Simulation summary

With r²SCAN, we obtain for orthorhombic AuCu3Pd2 (Cmmm) a second-order elastic constant C11 of 241 GPa, a second-order elastic constant C12 of 112 GPa, a second-order elastic constant C13 of 160 GPa, a second-order elastic constant C22 of 240 GPa, a second-order elastic constant C23 of 161 GPa and a second-order elastic constant C33 of 174 GPa. With r2SCAN+rVV10, we obtain for triclinic C19H24N4O2 (P1) a second-order elastic constant C45 of 0.8 GPa, a second-order elastic constant C46 of -1.3 GPa and a second-order elastic constant C56 of -2.4 GPa. With r2SCAN+rVV10, we obtain for rhombohedral SSr2Te (R-3m) a second-order elastic constant C11 of 78.9 GPa, a second-order elastic constant C12 of 23.0 GPa, a second-order elastic constant C13 of 30.1 GPa, a second-order elastic constant C33 of 72.1 GPa, a second-order elastic constant C44 of 37.3 GPa and a second-order elastic constant C14 of 10.2 GPa. With r²SCAN, we obtain for monoclinic Be3(AsO4)2·2H2O (C2/c) a second-order elastic constant C46 of -1.6 GPa. With r²SCAN, we obtain for orthorhombic IrScSi (Pnma) a second-order elastic constant C11 of 272 GPa, a second-order elastic constant C12 of 89.2 GPa, a second-order elastic constant C13 of 139 GPa, a second-order elastic constant C22 of 306 GPa, a second-order elastic constant C23 of 154 GPa and a second-order elastic constant C33 of 299 GPa. Calculations on triclinic C11H14Ag2I3NS2 (P-1) with r2SCAN+rVV10 yield a second-order elastic constant C11 of 21.0 GPa, a second-order elastic constant C12 of 9.9 GPa, a second-order elastic constant C13 of 9.1 GPa, a second-order elastic constant C22 of 17.8 GPa, a second-order elastic constant C23 of 9.8 GPa and a second-order elastic constant C33 of 24.1 GPa. With r²SCAN, we obtain for trigonal InIrO6Sc (P-31c) a second-order elastic constant C11 of 298 GPa, a second-order elastic constant C12 of 142 GPa, a second-order elastic constant C13 of 122 GPa, a second-order elastic constant C33 of 187 GPa, a second-order elastic constant C44 of 77.1 GPa and a second-order elastic constant C15 of -5.0 GPa. With r²SCAN, we obtain for monoclinic Ni2RhTi3 (P2/m) a second-order elastic constant C46 of 0.4 GPa. Calculations on monoclinic Cs2GaH3O14P4 (P2_1/c) with r²SCAN yield a second-order elastic constant C44 of 20.6 GPa, a second-order elastic constant C55 of 21.0 GPa, a second-order elastic constant C66 of 12.9 GPa, a second-order elastic constant C15 of -0.8 GPa, a second-order elastic constant C25 of 8.4 GPa and a second-order elastic constant C35 of 5.4 GPa. With r²SCAN, we obtain for triclinic EuKMo2O8 (P-1) a second-order elastic constant C44 of 27.1 GPa, a second-order elastic constant C55 of 28.3 GPa, a second-order elastic constant C66 of 30.9 GPa, a second-order elastic constant C14 of -6.1 GPa, a second-order elastic constant C15 of -3.7 GPa and a second-order elastic constant C16 of 2.9 GPa. With r2SCAN+U, we obtain for babingtonite (Ca2Fe2HO15Si5) a second-order elastic constant C45 of 0.9 GPa, a second-order elastic constant C46 of -7.0 GPa and a second-order elastic constant C56 of 3.4 GPa. Calculations on PtGeSeS2 (C2/m) with r2SCAN+rVV10 yield a second-order elastic constant C44 of 16.6 GPa, a second-order elastic constant C55 of 6.7 GPa, a second-order elastic constant C66 of 6.9 GPa, a second-order elastic constant C15 of 0.8 GPa, a second-order elastic constant C25 of 0.5 GPa and a second-order elastic constant C35 of 1.2 GPa.